Compound & Symmetry & Functional & Result \\
\hline
CsKTlSb & No. 38 & r²SCAN + SOC & valence-band spin splitting 200 meV; conduction-electron spin splitting 90 meV \\
TlBa2(OH)7 & C2/c & r²SCAN + SOC & valence-band spin splitting 0.00 meV; valence-band spin-splitting coefficient α 0.00 eV Å; conduction-electron spin splitting 0.00 meV; spin-splitting parameter α of the conduction band 0.00 eV Å \\
C$_{16}$H$_{20}$O$_{2}$S & No. 2 & r²SCAN + SOC & valence-band spin splitting 0.00 meV; valence-band spin-splitting coefficient α 0.00 eV Å; conduction-electron spin splitting 0.00 meV; spin-splitting parameter α of the conduction band 0.00 eV Å \\